Task: estimate the RPBE result for the (151) surface of YGe2 in Cmmm.
Answer: RPBE molecular adsorption energy of N2 -0.22 eV